First-principles data

formula; space group; theory; change in cohesive energy on going from DFT to diffusion QMC [eV per atom]
Y2Br3; C2/m; diffusion Monte Carlo on cohesion (with LDA's fixed nodes, against r2SCAN+rVV10); -0.07